{"compound": "Bi2 O6 Pb1 Sn1", "space_group": "R-3, #148", "method": "DFT (PBEsol)", "volume of the conventional unit cell (hexagonal axes, 30 atoms) [Å³]": 486.1, "volume per atom [Å³]": 16.20}
{"compound": "stage-1 RbC8", "method": "DFT (PBE)", "volume of the conventional unit cell (Z = 8) [Å³]": 984.7}
{"compound": "Sr2Ag3Au3Ga8", "space_group": "Immm", "method": "DFT (PBEsol)", "volume of the conventional unit cell [Å³]": 652.5, "number of formula units Z": 2, "volume per atom [Å³]": 20.39}
{"compound": "Hg3 S4 Zn1", "space_group": "P-43m, #215", "method": "r2SCAN+rVV10", "volume of the conventional unit cell [Å³]": 190.9, "number of formula units Z": 1, "volume per atom [Å³]": 23.86}
{"compound": "Cr2 In1", "space_group": "I4/mmm, #139", "method": "SevenNet-l3i5 (machine-learned potential)", "volume of the conventional unit cell (Z = 2) [Å³]": 86.98}
{"compound": "MgY2Ge2", "space_group": "P4/mbm", "method": "DFT (PBEsol)", "volume of the conventional unit cell (10 atoms) [Å³]": 217.2, "volume per atom [Å³]": 21.72}
{"compound": "K2 Na2 O4 Th1", "space_group": "C2/m, #12", "method": "MACE-MPA-0 (machine-learned potential)", "volume of the conventional unit cell (Z = 2) [Å³]": 346.2}
{"compound": "CuC6N5H4", "space_group": "P-1", "method": "r2SCAN+rVV10", "volume of the conventional unit cell [Å³]": 318.7, "number of atoms in the cell": 32}
{"compound": "high-temperature BaSiO3", "method": "r2SCAN meta-GGA", "volume of the conventional unit cell [Å³]": 321.5, "number of atoms in the cell": 20, "volume per atom [Å³]": 16.07}
{"compound": "cotunnite-type ZrO2", "method": "r2SCAN+D3(BJ)-ATM", "volume of the conventional unit cell [Å³]": 120.6, "number of formula units Z": 4}
{"compound": "YBiO2I2", "space_group": "P4mm", "method": "r2SCAN+D3(BJ)", "volume of the conventional unit cell [Å³]": 144.8, "number of atoms in the cell": 6}
{"compound": "ZrNbGaC", "space_group": "P-6m2", "method": "r2SCAN+SOC", "volume of the conventional unit cell [Å³]": 124.5, "number of atoms in the cell": 8}